| formula | symmetry | system | functional | remark | result | experiment |
|---|---|---|---|---|---|---|
| Zr3Cu4Sn2 | P-62m | - | r²SCAN | - | shear modulus μ 62.7 GPa; Young's modulus (Y) 161 GPa; Poisson's ratio ν 0.29; calculated density 7.99 g/cc; bulk modulus under hydrostatic loading 126 GPa; universal anisotropy factor A$_U$ 0.39 | - |
| tetragonal Zn$_2$GeSiP$_4$ | No. 82 | - | r2SCAN0 | - | calculated energy band gap 2.71 eV | - |
| NiAs-type BaO | P63/mmc | - | r²SCAN | - | 11 component of the elastic stiffness tensor in Voigt notation 114 GPa; 12 component of the elastic stiffness tensor in Voigt notation 65.6 GPa; 13 component of the elastic stiffness tensor in Voigt notation 35.4 GPa; 33 component of the elastic stiffness tensor in Voigt notation 171 GPa; 44 component of the elastic stiffness tensor in Voigt notation 23.8 GPa | - |
| monoclinic Y$_4$Ni$_3$Pd | No. 6 | - | r²SCAN | - | reflectivity for light of wavelength 450 nm 55 %; reflectivity for light of wavelength 550 nm 56 %; reflectivity for light of wavelength 633 nm 57 %; reflectivity for light of wavelength 650 nm 57 % | - |
| trigonal Cr$_2$WRh$_9$ | No. 164 | - | r2SCAN-L | doubtful: it includes the strain energy of another functional's geometry | formation energy from the elements -0.15 eV/atom | - |
| tetragonal Hf$_2$ZrRh | No. 123 | uniaxial ε_[110] = +1.6%, ε$_⊥$ = 0 | r²SCAN | - | lowest ω$_{opt}$(Γ) (< 0 if imaginary) 73.36 cm⁻¹ | - |
| tetragonal Zr$_4$NbN$_4$ (100) surface | No. 87 | thickness t = 10.6 Å | HSE | - | WF 2.37 eV | - |
| tetragonal Li$_2$B$_4$O$_7$ | No. 110 | - | PBE0 | - | c$_{33}$ 41.8 GPa; c$_{44}$ 57.9 GPa; c$_{66}$ 58.9 GPa | C33 54.2 GPa (single crystal, 298 K), C44 57.3 GPa (tetragonal), C66 47.5 GPa (single crystal, 298 K) |
| tetragonal RbSr$_2$Ca$_3$ | No. 123 | using the BaSr$_2$Ca$_3$ cell parameters | GGA-PBEsol | doubtful | Drude plasma energy ħω_p averaged over directions 2.440 eV; bare in-plane plasma frequency ω$_p$,ab 2.541 eV; basal-plane ρλ 29.18 10⁻¹⁶ Ω m² | - |
| rhombohedral ZnMnCl$_4$ | No. 166 | - | r2SCAN+DMFT at 600 K with no U on the anions | - | α$_{sol}$ (200 nm film, DMFT) 0.0 %; α(633 nm) from DMFT 0.0 per μm | - |
| orthorhombic Y$_2$RuGe | No. 38 | - | r²SCAN | metallic, and in good metals electrons carry most of the heat | bulk modulus divided by modulus of rigidity 2.68; longitudinal sound velocity 4.52 km/s; transverse acoustic velocity 2.26 km/s; average sound velocity 2.53 km/s; Debye temperature 268 K; minimum lattice thermal conductivity κ$_{min}$ 0.64 W/m·K | - |
| spinel ZnAl$_2$S$_4$ | - | - | r²SCAN | - | calculated density 3.27 g/cc; formation energy ΔE$_{cp}$ relative to the most competing phases -27 meV per atom; cohesive energy 4.13 eV/atom | density 3.306 g/cm³ (spinel, calculated from lattice parameter) |
| tetragonal La$_2$Ir$_4$CuSi$_3$ | No. 115 | - | r²SCAN | - | 5d-projected electron count per La site in the occupied bands 2.2; E$_F$-referenced center of mass of the occupied La 5d partial DOS -3.17 eV; 4f-projected electron count per La site in the occupied bands 0.2; E$_F$-referenced center of mass of the occupied La 4f partial DOS -2.26 eV; 5d-projected electron count per Ir site in the occupied bands 8.1; E$_F$-referenced center of mass of the occupied Ir 5d partial DOS -3.22 eV | - |
| Sc5Sb3S | P63/mcm | - | r²SCAN | - | shear modulus μ 53 GPa; Young's modulus (Y) 132 GPa | - |
| cubic Mg$_3$CdSe$_4$ | No. 215 | - | r2SCAN+rVV10 | - | mean Mg Bader volume 6.8 Å^3; mean Cd Bader volume 22.0 Å^3; mean Se Bader volume 42.6 Å^3 | - |
| Mg5Pt6Sb | Immm | - | r²SCAN | - | N_5d(E$_F$) of Pt in states/(eV·Pt atom) 0.20; N_5s(E$_F$) of Sb in states/(eV·Sb atom) 0.062; N_5p(E$_F$) of Sb in states/(eV·Sb atom) 0.51 | - |